Simulation summary

With r2SCAN, we obtain for CoRh$_2$Ir$_2$ in Immm an avg. Bader charge (Co) of 0.49 e, an avg. Bader charge (Rh) of 0.02 e and an avg. Bader charge (Ir) of -0.26 e.
With r2SCAN, we obtain for FePt$_5$ in P$\bar{6}$2m an avg. Bader charge (Fe) of 1.03 e and an avg. Bader charge (Pt) of -0.21 e.
With r2SCAN, we obtain for Zr4WZn3 in P4/mmm an avg. Bader charge (Zr) of 1.15 e, an avg. Bader charge (W) of -1.43 e and an avg. Bader charge (Zn) of -1.05 e.
With r2SCAN+rVV10, we obtain for VOF$_3$ in P2$_1$/c an avg. Bader charge (V) of 2.47 e, an avg. Bader charge (O) of -0.77 e and an avg. Bader charge (F) of -0.57 e.
Calculations on Y$_3$NiIr$_2$Al$_3$ in P$\bar{6}$2m with r2SCAN yield an avg. Bader charge (Y) of 1.65 e, an avg. Bader charge (Ni) of -2.75 e, an avg. Bader charge (Ir) of -2.77 e and an avg. Bader charge (Al) of 1.11 e.
Calculations on PbPuO4 in Pbcm with r2SCAN+U yield an avg. Bader charge (Pb) of 1.50 e, an avg. Bader charge (Pu) of 2.70 e and an avg. Bader charge (O) of -1.05 e.
Calculations on Rb$_2$DyYSe$_4$ in P2/m with r2SCAN+rVV10 yield an avg. Bader charge (Rb) of 0.79 e, an avg. Bader charge (Dy) of 1.90 e, an avg. Bader charge (Y) of 1.98 e and an avg. Bader charge (Se) of -1.36 e.
With r2SCAN, we obtain for Zr5Al3C in P63/mcm an avg. Bader charge (Zr) of 1.17 e, an avg. Bader charge (Al) of -1.28 e and an avg. Bader charge (C) of -2.01 e.